First-principles data

rock-salt YSb, conduction electrons; HSE06+SOC; thermopower S with 1e+18 carriers/cm³ at 900 K -22 uV/K; thermopower S with 1e+19 carriers/cm³ at 900 K -22 uV/K; thermopower S with 1e+20 carriers/cm³ at 900 K -24 uV/K; thermopower S with 1e+21 carriers/cm³ at 900 K -30 uV/K
GdTlPo2 (space group R-3m); r²SCAN+rVV10; basal-plane hole effective mass 0.29 m0; hole effective mass along [001] 0.16 m0